rhombohedral antimony (R-3m, No. 166) by r2SCAN+rVV10 => unit cell volume (hexagonal axes) 184.0 Å³, number of atoms in the cell 6
trigonal As1 Mn1 O6 Pt1 (P-31c, No. 163) by r2SCAN+rVV10 => unit cell volume (18 atoms) 181.6 Å³, volume per atom 10.09 Å³
CdHg5Se2Te4 (Cm) by DFT-HSE06 => unit cell volume 799.0 Å³, number of formula units Z 2
monoclinic Ge1 O12 Si2 Sn3 (P2, No. 3) by DFT-PBE => unit cell volume 268.8 Å³, number of atoms in the cell 18, volume per atom 14.93 Å³
tarapacaite (potassium chromate(VI)) by BEEF-vdW => unit cell volume (Z = 4) 508.8 Å³, volume per atom 18.17 Å³
Mg2Cd2HgSeTe4 (Cm) by DFT-PBEsol => unit cell volume 651.7 Å³, number of atoms in the cell 20, volume per atom 32.59 Å³
tetragonal Fe2 Ge1 Si1 (P4/mmm, No. 123) by vdW-DF2 => unit cell volume (4 atoms) 48.70 Å³, volume per atom 12.17 Å³
SrPt (Cmcm) by DFT-r2SCAN => unit cell volume 211.4 Å³, number of atoms in the cell 8